First-principles data

Compound; Space group; Method; Result
ScIn₃S₆; R3, No. 146; r2SCANh; "calculated minimum direct band gap 2.62 eV; calculated energy gap including spin-orbit interaction 2.48 eV; mass per unit volume 4.41 g/cm^3; E_hull (compound itself excluded from the hull) 40 meV atom⁻¹"
Rb₄Zr₆CCl₁₈; C2/m, No. 12; HSE; "calculated minimum direct band gap 1.90 eV; calculated energy gap including spin-orbit interaction 1.88 eV"